orthorhombic LaSeCl in No. 62 was studied in r2SCAN+rVV10, where its La 5d electron count per atom (filled states) equals 1.6, its La 4f electron count per atom (filled states) equals 0.2, its DOS-weighted average of E − E_VBM over occupied La 4f states equals -1.83 eV, its Se 4p electron count per atom (filled states) equals 4.7, its DOS-weighted average of E − E_VBM over occupied Se 4p states equals -1.41 eV and its Cl 3p electron count per atom (filled states) equals 5.4.
Within r2SCAN meta-GGA, BaPd5Ga2 in Immm is found to have a Ba 5p electron count per atom (filled states) of 5.9, a mean energy of the filled barium 5p states measured from the Fermi level of -13.55 eV, a Pd 4d electron count per atom (filled states) of 9.4, a mean energy of the filled palladium 4d states measured from the Fermi level of -2.99 eV, a Ga 4s electron count per atom (filled states) of 1.3 and a mean energy of the filled gallium 4s states measured from the Fermi level of -6.70 eV.
Within r2SCAN+rVV10, rhombohedral TcRbCl6 in No. 166 is found to have a Rb 4p electron count per atom (filled states) of 6.0, a mean energy of the filled rubidium 4p states measured from the Fermi level of -9.07 eV, a Tc 4d electron count per atom (filled states) of 5.0, a mean energy of the filled technetium 4d states measured from the Fermi level of -3.44 eV, a Cl 3p electron count per atom (filled states) of 5.3 and a mean energy of the filled chlorine 3p states measured from the Fermi level of -2.14 eV.
orthorhombic ordered Hf0.25Ti0.75Ru in No. 47 was studied in r2SCAN meta-GGA, where its Hf 5d electron count per atom (filled states) equals 3.0, its mean energy of the filled hafnium 5d states measured from the Fermi level equals -3.21 eV, its Ti 3d electron count per atom (filled states) equals 2.7, its mean energy of the filled titanium 3d states measured from the Fermi level equals -2.70 eV, its Ru 4d electron count per atom (filled states) equals 7.4 and its mean energy of the filled ruthenium 4d states measured from the Fermi level equals -2.99 eV.
Within r2SCAN+rVV10, orthorhombic AlSr2SbTe5 in No. 36 is found to have a Te 5p electron count per atom (filled states) of 4.8 and a DOS-weighted average of E − E_VBM over occupied Te 5p states of -2.18 eV.
Within r2SCAN meta-GGA, tetragonal Pd5ScCa4 in No. 123 is found to have a Sc 3d electron count per atom (filled states) of 1.8, a mean energy of the filled scandium 3d states measured from the Fermi level of -2.43 eV, a Pd 4d electron count per atom (filled states) of 9.6 and a mean energy of the filled palladium 4d states measured from the Fermi level of -2.91 eV.
orthorhombic Pt2PdCa6 in No. 71 was studied in r2SCAN meta-GGA, where its Pd 4d electron count per atom (filled states) equals 9.7, its mean energy of the filled palladium 4d states measured from the Fermi level equals -2.99 eV, its Pt 5d electron count per atom (filled states) equals 9.6 and its mean energy of the filled platinum 5d states measured from the Fermi level equals -3.09 eV.
hexagonal MgCsI3 in No. 194 was studied in r2SCAN+rVV10, where its Cs 5p electron count per atom (filled states) equals 6.0, its DOS-weighted average of E − E_VBM over occupied Cs 5p states equals -7.61 eV, its I 5p electron count per atom (filled states) equals 5.7 and its DOS-weighted average of E − E_VBM over occupied I 5p states equals -1.46 eV.
monoclinic Ba4SI4 in No. 12 was studied in r2SCAN+rVV10, where its Ba 5p electron count per atom (filled states) equals 6.0, its mean energy of the filled barium 5p states measured from the Fermi level equals -15.04 eV, its S 3p electron count per atom (filled states) equals 5.4, its mean energy of the filled sulfur 3p states measured from the Fermi level equals -4.07 eV, its I 5p electron count per atom (filled states) equals 5.7 and its mean energy of the filled iodine 5p states measured from the Fermi level equals -4.99 eV.
Within r2SCAN+U, Cs4PuCl6 in Cmce is found to have a Cl 3p electron count per atom (filled states) of 5.6 and a DOS-weighted average of E − E_VBM over occupied Cl 3p states of -5.49 eV.
rhombohedral Al13Fe3 in No. 161 was studied in r2SCAN meta-GGA, where its Fe 3d electron count per atom (filled states) equals 7.2, its mean energy of the filled iron 3d states measured from the Fermi level equals -1.96 eV, its Al 3p electron count per atom (filled states) equals 2.1 and its mean energy of the filled aluminum 3p states measured from the Fermi level equals -4.55 eV.
Within r2SCAN+rVV10, rhombohedral GdNaSe2 in No. 166 is found to have a Gd 5d electron count per atom (filled states) of 1.8, a Gd 4f electron count per atom (filled states) of 7.1, a DOS-weighted average of E − E_VBM over occupied Gd 4f states of -4.29 eV, a Se 4p electron count per atom (filled states) of 4.8 and a DOS-weighted average of E − E_VBM over occupied Se 4p states of -1.56 eV.
tetragonal AlGaAg2La in No. 129 was studied in r2SCAN meta-GGA, where its Ga 4s electron count per atom (filled states) equals 1.3, its mean energy of the filled gallium 4s states measured from the Fermi level equals -6.20 eV, its Ga 4p electron count per atom (filled states) equals 2.3, its mean energy of the filled gallium 4p states measured from the Fermi level equals -2.56 eV, its Al 3p electron count per atom (filled states) equals 2.4 and its mean energy of the filled aluminum 3p states measured from the Fermi level equals -2.17 eV.
Within r2SCAN meta-GGA, tetragonal Ir4Ca2Ge3As in No. 115 is found to have an As 4s electron count per atom (filled states) of 1.6, a mean energy of the filled arsenic 4s states measured from the Fermi level of -12.26 eV, an As 4p electron count per atom (filled states) of 3.6 and a mean energy of the filled arsenic 4p states measured from the Fermi level of -4.76 eV.
Within r2SCAN meta-GGA, K2TiO2S in C2/c is found to have a S 3p electron count per atom (filled states) of 5.0 and a DOS-weighted average of E − E_VBM over occupied S 3p states of -0.99 eV.
Within r2SCAN+rVV10, monoclinic C14H12CoN4 in No. 15 is found to have a H 1s electron count per atom (filled states) of 0.7 and a DOS-weighted average of E − E_VBM over occupied H 1s states of -6.06 eV.
tetragonal FeZnGeO4 in No. 91 was studied in r2SCAN+U, where its Ge 4p electron count per atom (filled states) equals 0.9, its DOS-weighted average of E − E_VBM over occupied Ge 4p states equals -6.52 eV, its O 2p electron count per atom (filled states) equals 5.2 and its DOS-weighted average of E − E_VBM over occupied O 2p states equals -4.63 eV.
Within r2SCAN meta-GGA, monoclinic BiRhSb in No. 14 is found to have a Sb 5s electron count per atom (filled states) of 1.7, a mean energy of the filled antimony 5s states measured from the Fermi level of -9.55 eV, a Sb 5p electron count per atom (filled states) of 3.2 and a mean energy of the filled antimony 5p states measured from the Fermi level of -3.31 eV.
Y2Pd3PtGa4 in P-4m2 was studied in r2SCAN meta-GGA, where its Ga 4s electron count per atom (filled states) equals 1.1, its mean energy of the filled gallium 4s states measured from the Fermi level equals -6.87 eV, its Ga 4p electron count per atom (filled states) equals 2.3 and its mean energy of the filled gallium 4p states measured from the Fermi level equals -3.13 eV.
tetragonal GaNi2Ti2Sb in No. 122 was studied in r2SCAN meta-GGA, where its Ga 4p electron count per atom (filled states) equals 2.7, its DOS-weighted average of E − E_VBM over occupied Ga 4p states equals -2.06 eV, its Sb 5s electron count per atom (filled states) equals 1.5, its DOS-weighted average of E − E_VBM over occupied Sb 5s states equals -10.23 eV, its Sb 5p electron count per atom (filled states) equals 3.8 and its DOS-weighted average of E − E_VBM over occupied Sb 5p states equals -3.63 eV.
Within r2SCAN+U, monoclinic Au2CuF12 in No. 15 is found to have a Cu 3d electron count per atom (filled states) of 9.0, a DOS-weighted average of E − E_VBM over occupied Cu 3d states of -3.05 eV, an Au 5d electron count per atom (filled states) of 7.9, a DOS-weighted average of E − E_VBM over occupied Au 5d states of -5.19 eV, a F 2p electron count per atom (filled states) of 5.5 and a DOS-weighted average of E − E_VBM over occupied F 2p states of -2.44 eV.
orthorhombic Ag2MgCa6 in No. 71 was studied in r2SCAN meta-GGA, where its Ag 4d electron count per atom (filled states) equals 9.9 and its mean energy of the filled silver 4d states measured from the Fermi level equals -5.13 eV.
monoclinic NaH3As2O7 in No. 12 was studied in r2SCAN meta-GGA, where its O 2p electron count per atom (filled states) equals 5.0 and its DOS-weighted average of E − E_VBM over occupied O 2p states equals -2.43 eV.
Nb2Zn3Ga3 in Pmmm was studied in r2SCAN meta-GGA, where its Ga 4p electron count per atom (filled states) equals 2.5 and its mean energy of the filled gallium 4p states measured from the Fermi level equals -4.46 eV.